Simulation summary

crystal & symmetry & functional & remark & net moment [μB/formula unit] \\
\hline
Lu2Pt2Th & R-3 & r2SCAN meta-GGA & - & 0.00 \\
O'3-NaNiO2 & - & LDA+U & other calculations of this phase find no net moment & 1.0 \\
AlInSb2 & P-4m2 & r²SCAN+rVV10 & - & 0.00 \\
Al4Co3Rh4Zn & P4/mmm & r2SCAN meta-GGA & the magnetic order is undecided & 0.00 \\
Cs2Te2Zn & Ibam & r²SCAN+rVV10 & - & 0.00 \\
SrNb2O4 & Pnma & r2SCAN meta-GGA & the magnetic order is undecided & 0.00 \\
Be7CoNi2 & P4/mmm & r2SCAN meta-GGA & the magnetic order is undecided & 0.00 \\
BCo2 & I4/mcm & MS2 & - & 2.52 \\
O8TiWY2 & I-4 & r²SCANh & - & 0.00 \\
CPTa2 & P63/mmc & r2SCAN meta-GGA & - & 0.00 \\
CuFeSSe & I-4m2 & r2SCAN meta-GGA & - & 0.00 \\
Ga2SbP & I-42d & r²SCAN+rVV10 & - & 0.00 \\